Computed values

According to r2SCAN+rVV10, C10H8O4 [P-1] has a volume of the conventional unit cell of 382.8 Å³, a number of formula units Z of 2 and a volume per atom of 8.700 Å³. At the DFT (LDA) level, SrGe2Te3 [Immm] shows a volume of the conventional unit cell of 343.4 Å³, a number of formula units Z of 2 and a volume per atom of 28.62 Å³. According to WC, lithium lead oxide (Li6PbO5) [I4mm] has a volume of the conventional unit cell of 245.4 Å³ and a number of atoms in the cell of 24. According to mBEEF, BaCu2Se2 [I41/amd] has a volume of the conventional unit cell (20 atoms) of 579.0 Å³. According to DFT (LDA), In2PAs [P-4m2] has a volume of the conventional unit cell of 105.0 Å³ and a number of formula units Z of 1. At the PBE+D3(BJ) level, vanadium platinum selenide (VPtSe4) [C2/m] shows a volume of the conventional unit cell of 239.9 Å³ and a number of atoms in the cell of 12. At the PET-OMat-S (machine-learned potential) level, ZrV6Mn2 [C2/m] shows a volume of the conventional unit cell (18 atoms) of 246.8 Å³ and a volume per atom of 13.71 Å³. At the DFT-PBEsol level, ordered In0.5Al0.5As0.5Sb0.5 [P4/mmm] shows a volume of the conventional unit cell (4 atoms) of 92.14 Å³. At the DFT-r2SCAN level, Pd3Br2Cl4 [C2/m] shows a volume of the conventional unit cell (18 atoms) of 479.3 Å³ and a volume per atom of 26.63 Å³. At the r2SCAN+U level, CsFeSi2O6 [P1] shows a volume of the conventional unit cell (Z = 2) of 329.4 Å³. According to DFT-r2SCAN, SrRuO3 [I4/mcm] has a volume of the conventional unit cell (20 atoms) of 242.6 Å³. According to PET-MAD-S 1.6 (machine-learned potential), beryllium lanthanum phosphide (Be3La2P4) [P-6m2] has a volume of the conventional unit cell (Z = 1) of 200.8 Å³.